First-principles data

When Ta2CSi (R-3m) is calculated with DFT-PBEsol, the cell volume V (hexagonal axes) is 165.9 Å³ and the number of atoms in the cell is 12. We ran DFT-r2SCAN on orthorhombic RuSr2O5 (Pnma, #62) and found that its cell volume is 457.9 Å³ and its number of atoms in the cell is 32. When trigonal Al2Ti2N (P-3m1, #164) is calculated with DFT-r2SCAN, the conventional cell volume is 68.40 Å³ and the number of atoms in the cell is 5. When trigonal PbSr5Se6 (P-31m, #162) is calculated with DFT-HSE06, the unit cell volume (12 atoms) is 372.1 Å³.